Task: estimate the DFT (r2SCAN) result for Hg2ZnO3 (Cmc21, No. 36).
Answer: principal EFG component Vzz at the Zn site -0.73 ×10²¹ V/m², EFG asymmetry parameter η at the Zn site 0.99, size of the Zn NMR quadrupolar coupling CQ 2.15 MHz and highest nuclear quadrupole resonance frequency of zinc 0.569 MHz

Q: What does DFT (r2SCAN) give for CsPrP4O12 (P21)?
A: The principal EFG component Vzz at the Cs site is -5.30 ×10²¹ V/m², the EFG asymmetry parameter η at the Cs site is 0.83, the size of the Cs NMR quadrupolar coupling CQ is 0.440 MHz and the highest nuclear quadrupole resonance frequency of cesium is 0.087 MHz.

Task: estimate the DFT (r2SCAN) result for LiTaO3 (R3m).
Answer: principal EFG component Vzz at the Li site 0.079 ×10²¹ V/m², EFG asymmetry parameter η at the Li site 0.00, size of the Li NMR quadrupolar coupling CQ 0.076 MHz, highest nuclear quadrupole resonance frequency of lithium 0.038 MHz, principal EFG component Vzz at the Ta site 6.85 ×10²¹ V/m² and EFG asymmetry parameter η at the Ta site 0.00

Q: What does DFT (r2SCAN) give for BaAg2Ga2 (I4/mmm, No. 139)?
A: The principal EFG component Vzz at the Ga site is -0.88 ×10²¹ V/m², the EFG asymmetry parameter η at the Ga site is 0.00, the size of the Ga NMR quadrupolar coupling CQ is 3.66 MHz and the highest nuclear quadrupole resonance frequency of gallium is 1.83 MHz.

Task: estimate the r2SCAN+rVV10 result for CrPSe2S2 (C2/m, No. 12).
Answer: principal EFG component Vzz at the Cr site -2.87 ×10²¹ V/m², EFG asymmetry parameter η at the Cr site 0.17, size of the Cr NMR quadrupolar coupling CQ 10.4 MHz, highest nuclear quadrupole resonance frequency of chromium 5.23 MHz, principal EFG component Vzz at the P site 2.11 ×10²¹ V/m² and EFG asymmetry parameter η at the P site 0.77

Q: What does DFT (r2SCAN) give for Y4Ir2InGe4 (C2/m)?
A: The principal EFG component Vzz at the In site is -7.56 ×10²¹ V/m², the EFG asymmetry parameter η at the In site is 0.43, the size of the In NMR quadrupolar coupling CQ is 141 MHz and the highest nuclear quadrupole resonance frequency of indium is 23.2 MHz.

Task: estimate the DFT (r2SCAN) result for CaRh2In2 (P4/mbm).
Answer: principal EFG component Vzz at the In site -6.97 ×10²¹ V/m², EFG asymmetry parameter η at the In site 0.59, size of the In NMR quadrupolar coupling CQ 130 MHz and highest nuclear quadrupole resonance frequency of indium 21.1 MHz

Q: What does r2SCAN+rVV10 give for KAgCl4 (C2/c, No. 15)?
A: The principal EFG component Vzz at the K site is 0.92 ×10²¹ V/m², the EFG asymmetry parameter η at the K site is 0.05, the size of the K NMR quadrupolar coupling CQ is 1.34 MHz, the highest nuclear quadrupole resonance frequency of potassium is 0.672 MHz, the principal EFG component Vzz at the Ag site is -5.34 ×10²¹ V/m² and the EFG asymmetry parameter η at the Ag site is 0.40.

Q: What does DFT (r2SCAN) give for AgSeF6 (Fm-3m, No. 225)?
A: The principal EFG component Vzz at the Ag site is 0.00 ×10²¹ V/m², the principal EFG component Vzz at the Se site is 0.00 ×10²¹ V/m², the principal EFG component Vzz at the F site is 22.1 ×10²¹ V/m² and the EFG asymmetry parameter η at the F site is 0.00.

Task: estimate the DFT (r2SCAN) result for YPd12B4 (Im-3, No. 204).
Answer: principal EFG component Vzz at the Y site 0.00 ×10²¹ V/m², principal EFG component Vzz at the Pd site -2.70 ×10²¹ V/m², EFG asymmetry parameter η at the Pd site 0.50, size of the Pd NMR quadrupolar coupling CQ 43.0 MHz, highest nuclear quadrupole resonance frequency of palladium 12.3 MHz and principal EFG component Vzz at the B site 0.10 ×10²¹ V/m²

Q: What does r2SCAN+rVV10 give for HgNpGeI6 (P312, No. 149)?
A: The principal EFG component Vzz at the Ge site is -0.76 ×10²¹ V/m², the EFG asymmetry parameter η at the Ge site is 0.01, the size of the Ge NMR quadrupolar coupling CQ is 3.60 MHz, the highest nuclear quadrupole resonance frequency of germanium is 0.601 MHz, the principal EFG component Vzz at the I site is -23.5 ×10²¹ V/m² and the EFG asymmetry parameter η at the I site is 0.65.

Task: estimate the r2SCAN+U result for Dy3FeO6 (Cmc21, No. 36).
Answer: principal EFG component Vzz at the Fe site -5.59 ×10²¹ V/m² and EFG asymmetry parameter η at the Fe site 0.11

Task: estimate the DFT (r2SCAN) result for Sr3Al2O6 (I4/mmm, No. 139).
Answer: principal EFG component Vzz at the Al site 0.62 ×10²¹ V/m², EFG asymmetry parameter η at the Al site 0.00, size of the Al NMR quadrupolar coupling CQ 2.21 MHz and highest nuclear quadrupole resonance frequency of aluminum 0.662 MHz

Task: estimate the DFT (r2SCAN) result for La3CrIn3Ge2 (P-62m, No. 189).
Answer: principal EFG component Vzz at the La site 5.58 ×10²¹ V/m², EFG asymmetry parameter η at the La site 0.44, size of the La NMR quadrupolar coupling CQ 27.8 MHz, highest nuclear quadrupole resonance frequency of lanthanum 5.84 MHz, principal EFG component Vzz at the Cr site -1.49 ×10²¹ V/m² and EFG asymmetry parameter η at the Cr site 0.00

Task: estimate the r2SCAN+U+rVV10 result for Ti3SeBr7 (P3).
Answer: principal EFG component Vzz at the Ti site 6.94 ×10²¹ V/m², EFG asymmetry parameter η at the Ti site 0.35, size of the Ti NMR quadrupolar coupling CQ 41.4 MHz, highest nuclear quadrupole resonance frequency of titanium 8.76 MHz, principal EFG component Vzz at the Se site -2.47 ×10²¹ V/m² and EFG asymmetry parameter η at the Se site 0.00

Q: What does DFT (r2SCAN) give for AgPd(BF4)F2 (P1, No. 1)?
A: The principal EFG component Vzz at the Ag site is 5.76 ×10²¹ V/m², the EFG asymmetry parameter η at the Ag site is 0.83, the principal EFG component Vzz at the B site is -0.54 ×10²¹ V/m², the EFG asymmetry parameter η at the B site is 0.96, the size of the B NMR quadrupolar coupling CQ is 0.533 MHz and the highest nuclear quadrupole resonance frequency of boron is 0.305 MHz.

Task: estimate the DFT (r2SCAN) result for K3Hg2SbO6 (C2/m, No. 12).
Answer: principal EFG component Vzz at the Sb site -22.5 ×10²¹ V/m², EFG asymmetry parameter η at the Sb site 0.03, size of the Sb NMR quadrupolar coupling CQ 295 MHz and highest nuclear quadrupole resonance frequency of antimony 88.6 MHz

Q: What does DFT (r2SCAN) give for CaBi2TeO8 (Cmmm, No. 65)?
A: The principal EFG component Vzz at the Ca site is 5.64 ×10²¹ V/m², the EFG asymmetry parameter η at the Ca site is 0.36, the size of the Ca NMR quadrupolar coupling CQ is 5.57 MHz, the highest nuclear quadrupole resonance frequency of calcium is 1.18 MHz, the principal EFG component Vzz at the Bi site is -19.9 ×10²¹ V/m² and the EFG asymmetry parameter η at the Bi site is 0.03.

Task: estimate the r2SCAN+rVV10 result for Ag2Sn3Br8 (C2/m, No. 12).
Answer: principal EFG component Vzz at the Ag site 9.89 ×10²¹ V/m² and EFG asymmetry parameter η at the Ag site 0.09

Q: What does r2SCAN+rVV10 give for MgHgSe2 (R3m, No. 160)?
A: The principal EFG component Vzz at the Mg site is 0.24 ×10²¹ V/m², the EFG asymmetry parameter η at the Mg site is 0.00, the size of the Mg NMR quadrupolar coupling CQ is 1.18 MHz and the highest nuclear quadrupole resonance frequency of magnesium is 0.353 MHz.

Q: What does r2SCAN+U give for NaFeO2 (P41212, No. 92)?
A: The principal EFG component Vzz at the O site is 3.90 ×10²¹ V/m², the EFG asymmetry parameter η at the O site is 0.37, the size of the O NMR quadrupolar coupling CQ is 2.42 MHz and the highest nuclear quadrupole resonance frequency of oxygen is 0.706 MHz.

Task: estimate the DFT (r2SCAN) result for Cu2GeSiAs4 (I-4).
Answer: principal EFG component Vzz at the Ge site 0.09 ×10²¹ V/m², EFG asymmetry parameter η at the Ge site 0.00, size of the Ge NMR quadrupolar coupling CQ 0.411 MHz, highest nuclear quadrupole resonance frequency of germanium 0.068 MHz, principal EFG component Vzz at the Si site 0.21 ×10²¹ V/m² and EFG asymmetry parameter η at the Si site 0.00

Task: estimate the DFT (r2SCAN) result for Sc2VFe5B2 (P4/mbm).
Answer: principal EFG component Vzz at the Sc site -2.08 ×10²¹ V/m², EFG asymmetry parameter η at the Sc site 0.80, size of the Sc NMR quadrupolar coupling CQ 11.0 MHz, highest nuclear quadrupole resonance frequency of scandium 2.20 MHz, principal EFG component Vzz at the V site -2.36 ×10²¹ V/m² and EFG asymmetry parameter η at the V site 0.12

Q: What does DFT (r2SCAN) give for SrPt2SnSi (P4/nmm, No. 129)?
A: The principal EFG component Vzz at the Si site is -2.16 ×10²¹ V/m² and the EFG asymmetry parameter η at the Si site is 0.00.

Q: What does DFT (r2SCAN) give for Na5GeAs3 (P21/c, No. 14)?
A: The principal EFG component Vzz at the Ge site is -3.44 ×10²¹ V/m², the EFG asymmetry parameter η at the Ge site is 0.85, the size of the Ge NMR quadrupolar coupling CQ is 16.3 MHz and the highest nuclear quadrupole resonance frequency of germanium is 2.55 MHz.

Task: estimate the DFT (r2SCAN) result for HfNb3(PO4)6 (R3, No. 146).
Answer: principal EFG component Vzz at the Hf site 5.15 ×10²¹ V/m², EFG asymmetry parameter η at the Hf site 0.00, size of the Hf NMR quadrupolar coupling CQ 419 MHz and highest nuclear quadrupole resonance frequency of hafnium 89.9 MHz

Task: estimate the DFT (r2SCAN) result for Cu4CoGe2S7 (C2, No. 5).
Answer: principal EFG component Vzz at the Co site 3.99 ×10²¹ V/m², EFG asymmetry parameter η at the Co site 0.01, size of the Co NMR quadrupolar coupling CQ 40.5 MHz, highest nuclear quadrupole resonance frequency of cobalt 8.68 MHz, principal EFG component Vzz at the Ge site 5.73 ×10²¹ V/m² and EFG asymmetry parameter η at the Ge site 0.51

Task: estimate the r2SCAN+U result for PbFeP2O7 (P21/c, No. 14).
Answer: principal EFG component Vzz at the Pb site -11.0 ×10²¹ V/m², EFG asymmetry parameter η at the Pb site 0.71, principal EFG component Vzz at the Fe site 13.4 ×10²¹ V/m² and EFG asymmetry parameter η at the Fe site 0.64

Task: estimate the r2SCAN+rVV10 result for BaPdP (P21/c, No. 14).
Answer: principal EFG component Vzz at the Ba site -4.63 ×10²¹ V/m², EFG asymmetry parameter η at the Ba site 0.38, size of the Ba NMR quadrupolar coupling CQ 26.4 MHz, highest nuclear quadrupole resonance frequency of barium 13.5 MHz, principal EFG component Vzz at the P site 3.78 ×10²¹ V/m² and EFG asymmetry parameter η at the P site 0.83

Task: estimate the DFT (r2SCAN) result for K3Ge2Nb3O13 (P-62m).
Answer: principal EFG component Vzz at the Ge site 7.64 ×10²¹ V/m², EFG asymmetry parameter η at the Ge site 0.00, size of the Ge NMR quadrupolar coupling CQ 36.2 MHz, highest nuclear quadrupole resonance frequency of germanium 6.03 MHz, principal EFG component Vzz at the Nb site -5.90 ×10²¹ V/m² and EFG asymmetry parameter η at the Nb site 0.14

Q: What does r2SCAN+rVV10 give for BaPdBi3 (Pmn21, No. 31)?
A: The principal EFG component Vzz at the Ba site is 4.95 ×10²¹ V/m², the EFG asymmetry parameter η at the Ba site is 0.83, the size of the Ba NMR quadrupolar coupling CQ is 28.3 MHz, the highest nuclear quadrupole resonance frequency of barium is 15.7 MHz, the principal EFG component Vzz at the Pd site is -2.22 ×10²¹ V/m² and the EFG asymmetry parameter η at the Pd site is 0.13.

Q: What does DFT (r2SCAN) give for LiCrS2 (P-3m1, No. 164)?
A: The principal EFG component Vzz at the Li site is -0.013 ×10²¹ V/m², the EFG asymmetry parameter η at the Li site is 0.01, the size of the Li NMR quadrupolar coupling CQ is 0.012 MHz, the highest nuclear quadrupole resonance frequency of lithium is 0.006 MHz, the principal EFG component Vzz at the Cr site is 0.34 ×10²¹ V/m² and the EFG asymmetry parameter η at the Cr site is 0.40.